DFT results

Calculations on ordered Hf0.5Zr0.5O2 (I41/a) with SevenNet-l3i5+D3(BJ) (machine-learned potential) yield a volume of the unit cell (24 atoms) of 270.5 Å³.
With DFT (PBEsol), we obtain for TiPtNi2Si4 (Pm) a cell volume V of 111.2 Å³ and a number of formula units Z of 1.
Calculations on Tm5V2O12 (C2/m) with r2SCAN+U yield a cell volume V of 459.0 Å³ and a number of atoms in the cell of 38.
With r2SCAN+rVV10, we obtain for CoAs (P63/mmc) a unit cell volume (4 atoms) of 53.56 Å³ and a volume per atom of 13.39 Å³.